First-principles data

Ag3MnF7 [Cm], (010) surface, 3.5 Å film by PBEsol => average nearest-neighbor distance 1.948 angstrom, z_max − z_min of the slab's atomic positions 2.707 angstrom, shortest interatomic contact 1.730 angstrom
Ca3La4, (101) film, about 11 Å thick ({771} on the underlying cubic axes), with Li for the outermost Ca by PBEsol => average nearest-neighbor distance 3.486 angstrom, vertical height h between the lowest and highest atoms 9.929 angstrom, minimum distance d_min from a substitution site to any atom in the rest of the slab 3.455 angstrom
monoclinic NiPd₂RuSi₄ [Pm, #6], +1% uniaxial strain along [010], other dimensions held by r²SCAN => average nearest-neighbor distance 2.385 angstrom, smallest first-neighbour distance of ruthenium 2.431 angstrom, largest Ru–ligand distance in the first coordination shell 2.514 angstrom
trigonal BGa₃N₃P [P3m1, #156], (112̄0) facet, 4.8 Å film by HSE06 => average nearest-neighbor distance 1.774 angstrom, z_max − z_min of the slab's atomic positions 3.595 angstrom, shortest interatomic contact 1.396 angstrom
orthorhombic MoNiSi [Imma, #74], on the lattice of MoNiGa by r²SCAN => average nearest-neighbor distance 2.509 angstrom, average distance from the Si site to its 6 nearest neighbors 2.406 angstrom
hexagonal AuRbS [P6̄m2, #187], on the lattice of RbAgS by r²SCAN => average nearest-neighbor distance 2.857 angstrom, average distance from the Au site to its 3 nearest neighbors 2.525 angstrom
rhombohedral CrHgO₂ [R3̄m, #166], spins up-down-up-down by PBEsol => average nearest-neighbor distance 2.116 angstrom
monoclinic GeIn₂PbTe₂ [Cm, #8], +3% biaxial strain in the (001) plane, other dimensions held by rVV10 => average nearest-neighbor distance 2.854 angstrom, smallest first-neighbour distance of germanium 2.703 angstrom, largest Ge–ligand distance in the first coordination shell 2.815 angstrom
monoclinic Br₂CdFTl [P2₁/m, #11], +1% biaxial strain in the (001) plane, other dimensions held by r2SCAN+rVV10 => average nearest-neighbor distance 2.514 angstrom, smallest first-neighbour distance of bromine 2.727 angstrom, largest Br–ligand distance in the first coordination shell 2.845 angstrom
orthorhombic Co₃HfIn₃Zn₃Zr₂ [Imm2, #44], +1.5% biaxial strain in the (001) plane, other dimensions held by r²SCAN => average nearest-neighbor distance 2.761 angstrom, smallest first-neighbour distance of hafnium 2.744 angstrom, largest Hf–ligand distance in the first coordination shell 2.762 angstrom
monoclinic Hf₂Se₈TaZr [Pm, #6], two-dimensional crystal, 2 layers by r2SCAN+D3(BJ) => average nearest-neighbor distance 2.633 angstrom, vertical height h between the lowest and highest atoms 9.434 angstrom, mean interlayer d-spacing 6.220 angstrom
rhombohedral Nb₄Ta₃ [R3m, #160], on the lattice of Ta3Mo4 by r²SCAN => average nearest-neighbor distance 2.769 angstrom, average first-shell bond length around the Nb site 2.848 angstrom
tetragonal Al₅GaSn [P4/mmm, #123], on the lattice of Mg5GaSn by r²SCAN => average nearest-neighbor distance 2.883 angstrom, average first-shell bond length around the Al site 3.127 angstrom
tetragonal Al₃Fe₂ [I4/mmm, #139], (0 0 1) facet, 7.1 Å film by PBEsol => average nearest-neighbor distance 2.408 angstrom, z_max − z_min of the slab's atomic positions 5.305 angstrom, shortest interatomic contact 2.378 angstrom
Pb2CaMoO6 [C2/m], on the lattice of Ba2CaMoO6 by HSE06 => average nearest-neighbor distance 2.082 angstrom, average distance from the Pb site to its 12 nearest neighbors 2.993 angstrom
orthorhombic Pb₄SSe₄Sr [Immm, #71], -3% biaxial strain in the (100) plane, other dimensions held by HSE06 => average nearest-neighbor distance 2.978 angstrom, smallest first-neighbour distance of selenium 2.979 angstrom, largest Se–ligand distance in the first coordination shell 3.051 angstrom